DFT results

DFT-HSE06 predicts that the (111) surface plane of zinc orthostannate in Cmmm, No. 65 (top layer 2 O, then Zn, from the bulk band edges) has a surface EA of 4.74 eV. As measured, Zn2SnO4 (Fd-3m) has a surface electron affinity of 4.33 eV.

DFT-r2SCAN predicts that Ca2Pt4Ge3As in P-4m2 has a ρλ figure of merit along the worst transport axis of 63.8 ×10⁻¹⁶ Ω m².